Calculated properties

We ran DFT-LDA on Al2ScN3 (#156) and found that its conventional cell volume (Z = 1) is 68.28 Å³.